Simulation summary

Tm(SeO3)F (space group P21/c) by G₀W₀@r2SCAN, before the exciton (remark: 4f levels left out) => theoretical band gap by G0W0, before the exciton 6.97 eV
Cd2TeS (space group I-42d) by r2SCAN+rVV10 => isochoric specific heat at 298 K 0.247 J/(g K)
Li2PdP2O7 (space group Imma), at 600 K by r²SCAN => frequency below which heat is carried (50%) 58 cm-1, frequency below which heat is carried (90%) 233 cm-1
AgIn$_3$As$_2$S$_2$ (space group P-4m2, No. 115), substitutional phosphorus impurity at the arsenic site, 1 of 8 replaced by r2SCAN+rVV10 => substitution energy -0.02 eV